| compound | symmetry | case | functional | remark | result |
|---|---|---|---|---|---|
| Dion–Jacobson Ta3Ba2CsO10 | - | self-trapped hole (STH) | DFT-r2SCAN | - | polaron self-trapping energy 0.51 eV; level position above the VBM 2.09 eV; strain energy of the distorted lattice 1.58 eV; activation energy for hopping 0.22 eV |
| BiZnSr2P | P21/m, no. 11 | excess electron self-trapped as a small polaron | r2SCAN+rVV10 | no self-trapped carrier was found | polaron self-trapping energy 0.00 eV |